Q: What does r2SCAN give for Ba2MgB6O12 in R-3?
A: The phonon entropy S_ph(50 K) is 25 J/(mol K), the phonon entropy S_ph(100 K) is 92 J/(mol K), the phonon entropy S_ph(200 K) is 225 J/(mol K), the phonon entropy S_ph(298 K) is 334 J/(mol K), the phonon entropy S_ph(600 K) is 594 J/(mol K) and the phonon entropy S_ph(1000 K) is 827 J/(mol K).

Q: What does r2SCAN give for Sr2MgGa in Fm-3m?
A: The ΔE_hull is 92 meV atom⁻¹, the crystal binding energy relative to isolated atoms is 2.24 eV per atom, the density of states at the Fermi energy is 0.70 per eV per atom, the unrenormalised electronic heat capacity coefficient is 6.60 mJ/(mol K²) and the calculated density is 3.47 g/cm³.

Task: estimate the r2SCAN result for Pt2Ga3 in P-3m1.
Answer: ΔE_hull 20 meV atom⁻¹, crystal binding energy relative to isolated atoms 4.62 eV per atom, density of states at the Fermi energy 0.25 per eV per atom, unrenormalised electronic heat capacity coefficient 2.95 mJ/(mol K²), calculated density 12.17 g/cm³ and DFT+SOC formation energy -0.616 eV per atom

Task: estimate the PBEsol+DMFT result for VZr3Se5Te3 in P3m1.
Answer: γ_el 58.55 mJ/(mol K²)

Q: What does r2SCAN give for BaPd2S4 in P2_1/m?
A: The heat capacity C_v at 50 K is 49.0 J/(mol K), the heat capacity C_v at 100 K is 95.2 J/(mol K), the heat capacity C_v at 200 K is 141.4 J/(mol K), the heat capacity C_v at 298 K is 157.5 J/(mol K), the heat capacity C_v at 600 K is 170.1 J/(mol K) and the heat capacity C_v at 1000 K is 172.9 J/(mol K).

Task: estimate the r2SCAN result for Y2PtSi3 in P6/mmm.
Answer: ΔE_hull 0.0 meV atom⁻¹, crystal binding energy relative to isolated atoms 5.74 eV per atom, density of states at the Fermi energy 0.36 per eV per atom, unrenormalised electronic heat capacity coefficient 5.10 mJ/(mol K²), calculated density 6.49 g/cm³ and DFT+SOC formation energy -1.084 eV per atom

Q: What does r²SCAN+U give for MgCoO2 in P2_1/m?
A: The phonon entropy S_ph(50 K) is 1.6 J/(mol K), the phonon entropy S_ph(100 K) is 10.4 J/(mol K), the phonon entropy S_ph(200 K) is 40.0 J/(mol K), the phonon entropy S_ph(298 K) is 68.0 J/(mol K), the phonon entropy S_ph(600 K) is 128.8 J/(mol K) and the phonon entropy S_ph(1000 K) is 178.0 J/(mol K).

Q: What does r2SCAN give for CoAuZn6 in P4/mmm?
A: The ΔE_hull is 65 meV atom⁻¹, the crystal binding energy relative to isolated atoms is 2.18 eV per atom, the density of states at the Fermi energy is 0.24 per eV per atom, the unrenormalised electronic heat capacity coefficient is 4.48 mJ/(mol K²), the calculated density is 9.74 g/cm³ and the DFT+SOC formation energy is -0.063 eV per atom.

Task: estimate the r2SCAN result for Co6Sn2B in Fm-3m.
Answer: ΔE_hull 153 meV atom⁻¹, crystal binding energy relative to isolated atoms 4.47 eV per atom, density of states at the Fermi energy 0.61 per eV per atom, unrenormalised electronic heat capacity coefficient 12.87 mJ/(mol K²), calculated density 9.38 g/cm³ and DFT+SOC formation energy 0.090 eV per atom

Q: What does r2SCAN give for Cs2CaPd3F12 in R-3m?
A: The ΔE_hull is 50 meV atom⁻¹, the crystal binding energy relative to isolated atoms is 3.77 eV per atom, the density of states at the Fermi energy is 0.06 per eV per atom, the unrenormalised electronic heat capacity coefficient is 2.3 mJ/(mol K²) and the calculated density is 4.38 g/cm³.

Q: What does r²SCAN+rVV10 give for melt-quenched amorphous S40Si46Te14 (remark: a learned potential made the glass)?
A: The vibrational entropy at 300 K is 3.32 k_B per atom and the zero point energy E_ZP is 50.7 meV atom⁻¹.

Task: estimate the r2SCAN result for YPd8 in I4/mmm.
Answer: ΔE_hull 3 meV atom⁻¹, crystal binding energy relative to isolated atoms 4.50 eV per atom, density of states at the Fermi energy 1.05 per eV per atom, unrenormalised electronic heat capacity coefficient 22.23 mJ/(mol K²) and calculated density 10.89 g/cm³

Task: estimate the r²SCAN+U result for Rb2Na4Co2O5 in P42/mnm.
Answer: phonon entropy S_ph(50 K) 52 J/(mol K), phonon entropy S_ph(100 K) 140 J/(mol K), phonon entropy S_ph(200 K) 291 J/(mol K), phonon entropy S_ph(298 K) 399 J/(mol K), phonon entropy S_ph(600 K) 610 J/(mol K) and phonon entropy S_ph(1000 K) 771 J/(mol K)

Q: What does r2SCAN give for Au6InSn in P4/mmm?
A: The ΔE_hull is 69 meV atom⁻¹, the crystal binding energy relative to isolated atoms is 3.31 eV per atom, the density of states at the Fermi energy is 0.29 per eV per atom, the unrenormalised electronic heat capacity coefficient is 5.44 mJ/(mol K²), the calculated density is 15.72 g/cm³ and the DFT+SOC formation energy is -0.034 eV per atom.

Task: estimate the r2SCAN result for Zr4SnC2 in Cmcm.
Answer: ΔE_hull 77 meV atom⁻¹, crystal binding energy relative to isolated atoms 6.68 eV per atom, density of states at the Fermi energy 0.39 per eV per atom, unrenormalised electronic heat capacity coefficient 6.37 mJ/(mol K²), calculated density 6.93 g/cm³ and DFT+SOC formation energy -0.787 eV per atom

Q: What does r²SCAN, harmonic, at constant volume give for Na3CuO2 in Ibam?
A: The isochoric heat capacity at 298 K from r2SCAN harmonic lattice dynamics is 129.6 J/(mol K).